First-principles data

PBEsol gives Ca2Zn2GeSn (P-6m2) (remark: without LO-TO splitting) a maximum zone-center phonon frequency (no LO-TO splitting) of 229 cm^-1.
r2SCAN predicts that TmMoO4Cl (C2/m, no. 12) has an electron effective mass for density of states calculations of 1.5 mₑ, a 300 K effective density of conduction-band states NC of 4.8e+19 cm^-3, an energy separation between the two lowest conduction bands of 0.33 eV, a valence-band hole effective mass of 1.6 mₑ, a m*_DOS,h of 9.2 mₑ and an effective valence band density of states (300 K) of 7e+20 cm^-3.
r2SCAN predicts that Th8PaNi18Ir27 (P6/mmm, no. 191) has a mean atomic volume of 16.1 Å^3/atom.
MACE-MPA-0+D3(BJ) (machine-learned potential) gives Ti2Sn3S10 (P-3m1, no. 164) (remark: without LO-TO splitting) a maximum zone-center phonon frequency (no LO-TO splitting) of 365 cm^-1.
r2SCAN predicts that Sc3SiN2 (P63/mmc, no. 194) has a stiffness coefficient c11 of 299 GPa, a stiffness coefficient c12 of 76.6 GPa, a stiffness coefficient c13 of 79.4 GPa, a stiffness coefficient c33 of 313 GPa and a stiffness coefficient c44 of 117 GPa.
r²SCAN+rVV10 predicts that Na2PuZrTe4 (P2/m, no. 10) has an electronic density of states at the Fermi level N(EF) of 0.45 per eV per atom.
r2SCAN gives Cs3Ag2InF9 (P-3m1, no. 164) an average Bader volume per Cs atom of 32.0 Å³, an average Bader volume per Ag atom of 16.5 Å³, an average Bader volume per In atom of 11.0 Å³ and an average Bader volume per F atom of 14.6 Å³.
r2SCAN gives Ti4V2Mo (R-3m) a Ti 3d partial density of states at the Fermi level per eV per Ti atom of 0.61, a V 3d partial density of states at the Fermi level per eV per V atom of 0.38 and a Mo 4d partial density of states at the Fermi level per eV per Mo atom of 0.34.
r2SCAN gives BaTi2As2O (P4/mmm, no. 123) an electric field gradient Vzz at O of -0.81 ×10²¹ V/m², a η of the EFG at O of 0.16, an O NQCC (absolute value) of 0.499 MHz and a highest nuclear quadrupole resonance frequency of oxygen of 0.149 MHz.
rVV10 gives TeSe3O8 (Ama2) (remark: doubtful: the cell and its end members may not have kept one structure) an E_mix (ref. SeO2 and TeO2, both P42/mbc) of 2.619 meV atom⁻¹.
r²SCAN+SOC predicts that NaRhGeO4 (Imma, no. 74) has a r²SCAN energy gap with spin-orbit interaction of 1.92 eV.
r2SCAN gives Zn2Zr7N10 (C2/m, no. 12) a shear modulus of 92 GPa and a modulus of elasticity of 236 GPa.
rev-vdW-DF2 gives HfVSn3S10 (P3m1, no. 156) a mean atomic volume of 21.7 Å^3/atom.
r2SCAN gives LaRh5P3 (Cmcm, no. 63) an E_f of -0.98 eV/atom.
r2SCAN predicts that La3Pd2Pt7 (R-3m, no. 166) has an unscreened Drude plasma frequency ħω_p of 3.01 eV, a smallest principal value of unscreened ħω_p of 2.35 eV, a Q_LSP (−ε′/ε″) at 633 nm of 0.13, an αs (opaque sample) of 41 %, a VLT (10 nm film) of 21 % and a width of the hyperbolic region of 0.00 eV.
r2SCAN gives G-phase Ti6Ni16Si7 a stiffness coefficient c11 of 375 GPa, a stiffness coefficient c12 of 136 GPa and a stiffness coefficient c44 of 113 GPa.
r2SCAN predicts that Mo3Se4 (R-3) has a stiffness coefficient c11 of 60.8 GPa, a stiffness coefficient c12 of 8.3 GPa, a stiffness coefficient c13 of 22.3 GPa, a stiffness coefficient c33 of 59.6 GPa, a stiffness coefficient c44 of 32.5 GPa and a stiffness coefficient c14 of 19.9 GPa.
r2SCAN predicts that SrAl2O4 (P21, no. 4) has a vibrational free energy at 50 K of 79 meV atom⁻¹, a vibrational free energy at 100 K of 78 meV atom⁻¹, a vibrational free energy at 200 K of 69 meV atom⁻¹, a vibrational free energy at 298 K of 54 meV atom⁻¹, a vibrational free energy at 600 K of -26 meV atom⁻¹ and a vibrational free energy at 1000 K of -184 meV atom⁻¹.
r²SCAN+SOC predicts that ZnMn3O7 (R-3, no. 148) has a magnetocrystalline anisotropy constant of 0.30 MJ/m³, a magnetocrystalline energy of 0.072 meV per magnetic atom, an anisotropy field Ba of 0.83 T, a magnetic hardness parameter κ of 0.68, a BH_max limit of 158 kJ/m³ and a spin magnetization μ₀M of 0.89 T.
r²SCAN+rVV10 predicts that hexagonal V2AlC(0001) grown on fcc Al(111) has a work of separation W_sep of 5.00 J m⁻², a minimum interfacial distance of 2.69 Å and a contact potential difference Φ(V2AlC) − Φ(Al) of 0.91 eV.
HSE06+SOC gives mobile electrons in KHTeOF4 (P21, no. 4) a Seebeck coefficient S at T = 900 K and doping concentration 1e+18 cm⁻³ of -710 μV K⁻¹, a Seebeck coefficient S at T = 900 K and doping concentration 1e+19 cm⁻³ of -511 μV K⁻¹, a Seebeck coefficient S at T = 900 K and doping concentration 1e+20 cm⁻³ of -315 μV K⁻¹ and a Seebeck coefficient S at T = 900 K and doping concentration 1e+21 cm⁻³ of -134 μV K⁻¹.
HSE06 gives Zn2Fe2OTe3 (P-4m2, no. 115) a calculated E_gap of 1.37 eV.
r²SCAN+rVV10 gives MgAlAsTe (Pca21, no. 29) a K0 of 54 GPa.
r2SCAN gives Fe2TiIn (P4/mmm, no. 123) a width of the hyperbolic region of 0.00 eV and an avg. Im ε_inter for λ from 800 to 2500 nm of 31.